Simulation summary

hexagonal ZrAl₂ (P6/mmm); DFT (PBE); Fermi velocity averaged over the Fermi surface: 6.180 10⁵ m/s
hcp Mg (P63/mmc), +4.5% biaxial strain in the (10-10) plane, other dimensions held; DFT (PBE) (remark: doubtful); Fermi velocity averaged over the Fermi surface: 9.885 10⁵ m/s; E_strain: 19.47 meV per atom
β-PdCu, ε_biax = +3% in the (110) plane, all other strains zero; DFT (PBE); Fermi velocity averaged over the Fermi surface: 3.756 10⁵ m/s; E_strain: 21.57 meV per atom
L12 Ni₃Ge; DFT-LDA; Fermi velocity averaged over the Fermi surface: 1.635 10⁵ m/s
alpha′-Ag₃In, ε_biax = -1.5% in the (001) plane, all other strains zero; DFT (r2SCAN); Fermi velocity averaged over the Fermi surface: 12.76 10⁵ m/s; direction-averaged Drude plasma frequency: 8.673 eV; bare in-plane plasma frequency ω_p,ab: 8.682 eV; intraband plasma frequency ω_p (E ∥ c): 8.655 eV; bulk resistivity × MFP, directional mean: 9.058 10⁻¹⁶ Ω m²; ρ_0λ within the basal plane: 9.007 10⁻¹⁶ Ω m²
rock-salt LaSb (Fm-3m), -2% biaxial strain parallel to (001); DFT-LDA; Fermi velocity averaged over the Fermi surface: 5.821 10⁵ m/s; E_strain: 14.99 meV per atom; mean in-plane stress (negative in compression): -3.822 GPa
L11 NiCu (R-3m); DFT-LDA; Fermi velocity averaged over the Fermi surface: 3.646 10⁵ m/s; maximum local spin moment: 0.000 μB; direction-averaged Drude plasma frequency: 5.579 eV; bare in-plane plasma frequency ω_p,ab: 5.939 eV; intraband plasma frequency ω_p (E ∥ c): 4.778 eV; bulk resistivity × MFP, directional mean: 6.948 10⁻¹⁶ Ω m²